Computed values

According to DFT (PBEsol), Ti7Fe4Co2 (C2/m) (at 3 GPa) has an electronic density of states near the Fermi level (within about 0.4 eV) of 1.213 states/eV per atom, a degree of spin polarisation around EF of -11.95 % and a max. atomic spin moment ms of 0.962 Bohr magnetons.